DFT-r2SCAN run on Au₇Si (gold silicide) in Fm3̄m, cubic finished: cell volume = 554.5 Å³, number of formula units Z = 4
DFT-PBE run on Cs2NaLiSiO4 in P1 finished: unit cell volume = 323.4 Å³, number of atoms in the cell = 18
DFT-r2SCAN run on SrCaZr2O6 in R-3 finished: unit cell volume (hexagonal axes) = 858.0 Å³, number of formula units Z = 6, volume per atom = 14.30 Å³
DFT (LDA) run on AlGa₄BN₆ in R3, rhombohedral finished: cell volume (hexagonal axes, 36 atoms) = 359.9 Å³
DFT-r2SCAN run on LiAgIn₂S₄ (lithium silver indium sulfide) in I4̄, tetragonal finished: volume of the conventional unit cell (16 atoms) = 379.8 Å³
DFT-r2SCAN run on defect chalcopyrite mercury gallium telluride in I4̄, tetragonal finished: unit cell volume = 458.0 Å³, number of atoms in the cell = 14, volume per atom = 32.71 Å³
r2SCAN+D3(BJ) run on CsNaTe in P-6m2 finished: unit cell volume = 126.7 Å³, number of atoms in the cell = 3, volume per atom = 42.22 Å³
r2SCAN+rVV10 run on GeO2 in P-31m finished: conventional cell volume (12 atoms) = 192.7 Å³, volume per atom = 16.06 Å³
DFT (LDA) run on B2 FeCo in Pm3̄m, cubic finished: volume of the conventional unit cell (Z = 1) = 21.09 Å³
B3LYP run on B2 GaRh finished: volume of the unit cell = 28.32 Å³, number of atoms in the cell = 2
DFT (LDA) run on GaSn3C3N in Pm finished: cell volume (8 atoms) = 114.3 Å³
DFT-PBE run on Hf₃Si₃N₈ in C2, monoclinic finished: cell volume (Z = 2) = 331.7 Å³
SevenNet-l3i5 (machine-learned potential) run on Cd₂InN (cadmium indium nitride) in R3̄m, rhombohedral finished: unit cell volume (hexagonal axes) = 235.9 Å³, number of formula units Z = 3
MACE-MPA-0+D3(BJ) (machine-learned potential) run on Mg₆NiO₈ (magnesium nickel oxide) in Fm3̄m, cubic finished: volume of the unit cell (Z = 4) = 590.0 Å³
DFT-r2SCAN run on CaNiCuP₂ (calcium nickel copper phosphide) in I4̄m2, tetragonal finished: cell volume V = 146.3 Å³, number of atoms in the cell = 10
HSE12s run on Pt9Al2Ga in P-3m1 finished: unit-cell volume (Z = 1) = 175.1 Å³